{"formula": "Na4NiPdC12", "sg": "P4/mmm", "xc": "HSE06 hybrid DFT", "static k value": 7}
{"formula": "Ba(OH)I·4H2O", "sg": "P-1", "xc": "r²SCAN and r²SCAN+rVV10", "static k value": 8}
{"formula": "V2O5", "sg": "P21/c", "xc": "r²SCAN and r²SCAN+rVV10", "static k value": 17, "observed": "V2O5 (Pmmn): static permittivity 14"}
{"formula": "CaIr2O6", "sg": "P-31m", "xc": "PBEsol+U", "static k value": 22}
{"formula": "MgZnS2", "sg": "P-4m2", "xc": "r2SCAN meta-GGA", "static k value": 7}
{"formula": "YGaAl2N4", "sg": "Pmm2", "case": "+3.6% uniaxial strain parallel to [010]", "xc": "r2SCAN meta-GGA", "static k value": 11}
{"formula": "CsAcTeSe", "sg": "R3m", "case": "-0.5% uniaxial strain parallel to [11-20]", "xc": "DFT (PBEsol)", "static k value": 12}
{"formula": "Ir2S3", "sg": "Pbcn", "xc": "r2SCAN meta-GGA", "static k value": 18}
{"formula": "SrAl4O7", "sg": "Pmn21", "xc": "r2SCAN meta-GGA", "static k value": 11}
{"formula": "Ba2Sr(BO3)2", "sg": "C2/m", "xc": "r2SCAN meta-GGA", "static k value": 13}
{"formula": "MgCd4S2Se3", "sg": "R3m", "case": "-4.5% uniaxial strain parallel to [0001]", "xc": "r2SCAN meta-GGA", "static k value": 9}
{"formula": "Sr2TmTaO6", "sg": "P21/c", "xc": "r2SCAN meta-GGA", "static k value": 26}
{"formula": "CsYHgSe3", "sg": "Cmcm", "xc": "r²SCAN and r²SCAN+rVV10", "static k value": 13}
{"formula": "LaCrO3", "sg": "Pm-3m", "xc": "r²SCAN+U and HSE06", "static k value": 62}
{"formula": "distorted infinite-layer CaFeO2", "xc": "r²SCAN+U and HSE06", "static k value": 13}
{"formula": "BaLaNO", "sg": "Cm", "xc": "r2SCAN meta-GGA", "remark": "doubtful", "static k value": 73}
{"formula": "ZrTiSnO6", "sg": "P42nm", "xc": "r2SCAN meta-GGA", "static k value": 39}
{"formula": "ErAsTe", "sg": "Pnma", "xc": "r2SCAN meta-GGA", "static k value": 25}
{"formula": "InS", "sg": "P63mc", "xc": "r²SCAN+rVV10", "static k value": 9}
{"formula": "MgZrO3", "sg": "R-3", "xc": "r²SCANh", "static k value": 15}
{"formula": "NaGeTaO5", "sg": "C2/c", "xc": "r2SCAN meta-GGA", "static k value": 38}
{"formula": "RbLiMoO4", "sg": "Cc", "xc": "r2SCAN meta-GGA", "static k value": 5}
{"formula": "CaS3O10", "sg": "P21/c", "xc": "r2SCAN meta-GGA", "static k value": 6}
{"formula": "CaMo2O4", "sg": "Pmmn", "xc": "r²SCAN+U and HSE06", "static k value": 10}